{"formula": "CrTa3Se8", "sg": "P-6m2", "xc": "r2SCAN+rVV10", "density [g/cm³]": 7.81}
{"formula": "Ti₃₀Ge₃.₃O₆₆.₇ glass", "xc": "r2SCAN+rVV10", "remark": "a learned potential made the glass", "density [g/cm³]": 4.015, "Young's modulus [GPa]": 119.504, "mean coordination of the cations": 5.545, "mean bond length [Å]": 1.924, "formation energy [eV/atom]": -3.124}
{"formula": "magnesium tin selenide MgSn₄Se₅", "sg": "I4/m, No. 87", "xc": "r2SCAN+rVV10", "density [g/cm³]": 5.71, "energy above competing phases [meV/atom]": 61, "cohesive energy [eV/atom]": 3.51}
{"formula": "CaMnTiN3", "sg": "C2/c", "xc": "r²SCAN", "density [g/cm³]": 4.43, "energy above competing phases [meV/atom]": -8, "cohesive energy [eV/atom]": 5.36}
{"formula": "amorphous Sn80In12Si8 oxide", "xc": "r2SCAN+rVV10", "remark": "a learned potential made the glass", "density [g/cm³]": 6.25}
{"formula": "WAl4", "sg": "I4/m", "xc": "r²SCAN", "density [g/cm³]": 6.417, "mean distance to the nearest neighbour [Å]": 2.652, "lattice constant a [Å]": 6.524, "lattice constant c [Å]": 3.548, "mean distance from the W site to its 12 nearest neighbours [Å]": 2.773, "lab value": "WAl4 (Cm): density = 6.04 g/cm³ (X-ray)"}
{"formula": "copper gallium telluride CuGaTe₂", "sg": "Pna2₁, No. 33", "xc": "r2SCAN+rVV10", "density [g/cm³]": 6.00, "energy above competing phases [meV/atom]": 10, "cohesive energy [eV/atom]": 3.35, "lab value": "CuGaTe2 (I-42d): cohesive energy = 3.239 eV per atom (heat of atomization); CuGaTe2 (chalcopyrite, I-42d): density = 5.99 g/cm³"}
{"formula": "Na-Dy-Pb compound NaDyPb₆", "sg": "P4/mmm, No. 123", "xc": "r²SCAN", "density [g/cm³]": 10.28, "energy above competing phases [meV/atom]": -9, "states at Fermi level [per eV per atom]": 0.23}
{"formula": "beryllium palladium bromide Be₂PdBr₆", "sg": "C2/m, No. 12", "xc": "optB86b-vdW", "density [g/cm³]": 4.11, "energy above competing phases [meV/atom]": 14}
{"formula": "V-Mn-Co compound V₄Mn₃Co", "sg": "Im3̄m, No. 229", "xc": "r²SCAN", "density [g/cm³]": 7.15, "energy above competing phases [meV/atom]": 50, "cohesive energy [eV/atom]": 4.30, "states at Fermi level [per eV per atom]": 0.48}
{"formula": "Fe6NiRh4Ga", "sg": "Pmmm", "xc": "r²SCAN", "density [g/cm³]": 9.45, "energy above competing phases [meV/atom]": 28, "cohesive energy [eV/atom]": 5.04, "states at Fermi level [per eV per atom]": 0.51}
{"formula": "In₈CsAs₇Te₂", "sg": "P4̄m2, No. 115", "xc": "r²SCAN", "density [g/cm³]": 5.44, "energy above competing phases [meV/atom]": 14, "cohesive energy [eV/atom]": 2.96}
{"formula": "Ta-Ni-Al compound TaNi₂Al", "sg": "Fm3̄m, No. 225", "case": "+0.5% isotropic strain within the (001) plane", "xc": "r²SCAN", "density [g/cm³]": 10.31, "mean distance to the nearest neighbour [Å]": 2.572, "shortest distance from Al to its first shell of neighbours [Å]": 2.572, "longest distance from Al to its first shell of neighbours [Å]": 2.572, "strain normal to the (001) plane [%]": -0.734}
{"formula": "gallium titanium oxide GaTiO₃", "sg": "C2, No. 5", "xc": "r2SCAN+U", "density [g/cm³]": 5.35, "energy above competing phases [meV/atom]": 98}
{"formula": "ZnBaB₂O₅", "sg": "C2, No. 5", "xc": "r²SCAN", "density [g/cm³]": 4.26, "energy above competing phases [meV/atom]": 4, "cohesive energy [eV/atom]": 5.93}
{"formula": "barium thulium bismuth oxide Ba₂TmBiO₆", "sg": "R3̄, No. 148", "xc": "r²SCAN", "density [g/cm³]": 8.00, "energy above competing phases [meV/atom]": -99}
{"formula": "AuSbO₄", "sg": "C2/c, No. 15", "xc": "r²SCAN", "density [g/cm³]": 6.389, "mean distance to the nearest neighbour [Å]": 1.961, "lattice constant a [Å]": 8.677, "lattice constant b [Å]": 7.053, "lattice constant c [Å]": 6.515, "β of the conventional cell [°]": 93.79}
{"formula": "CdZn2O3", "sg": "Cc", "xc": "r²SCAN", "density [g/cm³]": 6.15, "energy above competing phases [meV/atom]": 47, "cohesive energy [eV/atom]": 3.55}
{"formula": "WMoO6", "sg": "R3", "xc": "r²SCAN", "density [g/cm³]": 5.78, "energy above competing phases [meV/atom]": 12, "cohesive energy [eV/atom]": 6.01}
{"formula": "magnesium cadmium boride Mg₃CdB₈", "sg": "P6/mmm, No. 191", "xc": "r²SCAN", "density [g/cm³]": 3.791, "mean distance to the nearest neighbour [Å]": 2.025, "lattice constant a [Å]": 6.183, "lattice constant c [Å]": 3.597, "mean distance from Mg to its 12 nearest neighbours [Å]": 2.530, "mean distance from Cd to its 12 nearest neighbours [Å]": 2.543}
{"formula": "ZnGeAs₂", "sg": "Pna2₁, No. 33", "xc": "r²SCAN", "density [g/cm³]": 5.302, "mean distance to the nearest neighbour [Å]": 2.433, "lattice constant a [Å]": 6.874, "lattice constant b [Å]": 7.986, "lattice constant c [Å]": 6.570, "mean distance from the As site to its 4 nearest neighbours [Å]": 2.447, "lab value": "ZnGeAs2 (chalcopyrite, I-42d): density = 5.32 g/cm³"}
{"formula": "strontium magnesium cobalt nitride SrMgCoN₂", "sg": "C2/m, No. 12", "xc": "r²SCAN", "density [g/cm³]": 4.12, "energy above competing phases [meV/atom]": 109, "cohesive energy [eV/atom]": 4.13}
{"formula": "La-Y compound La₅Y", "sg": "Cmmm, No. 65", "xc": "r²SCAN", "density [g/cm³]": 5.82}
{"formula": "zinc titanium nitride ZnTi₆N₄", "sg": "P3̄m1, No. 164", "xc": "r²SCAN", "density [g/cm³]": 5.34, "energy above competing phases [meV/atom]": 65, "cohesive energy [eV/atom]": 5.92, "states at Fermi level [per eV per atom]": 0.56}